{"formula": "KP2TeO8", "sg": "P-3, No. 147", "xc": "r²SCAN", "total spin moment (SOC included) [μB per formula unit]": 1.00}
{"formula": "Ta6V5Ru", "sg": "Immm", "xc": "r²SCAN", "total spin moment (SOC included) [μB per formula unit]": 0.34}
{"formula": "KHg2F7", "sg": "Cmmm", "xc": "r²SCAN", "total spin moment (SOC included) [μB per formula unit]": 0.99}
{"formula": "Ba6Bi3O", "sg": "Cmc21, No. 36", "xc": "r²SCAN+rVV10", "total spin moment (SOC included) [μB per formula unit]": 0.81}
{"formula": "ZrTaO4", "sg": "P21/c, No. 14", "xc": "r²SCAN", "total spin moment (SOC included) [μB per formula unit]": 0.24}
{"formula": "Sr5Ga2Sn", "sg": "I4/mcm, No. 140", "xc": "r²SCAN", "total spin moment (SOC included) [μB per formula unit]": 1.28}